With r²SCAN shifted to the HSE06 gap, we obtain for HgCd(SeCN)4 (space group I-4, no. 82) a direct optical absorption onset E_onset at 1 μm⁻¹ of 3.54 eV, a calculated E_onset − E_g of 0.29 eV, a direct optical absorption onset E_onset at 10 μm⁻¹ of 3.65 eV, a direct-transition absorption coefficient α(589 nm) of 0.00 per μm and a photovoltaic efficiency limit of a 0.5 μm film from direct optical transitions of 1.1 %.
Calculations on intermetallic ScMgNi (space group I4mm, no. 107) with r2SCAN yield a calculated bandgap of 0.00 eV.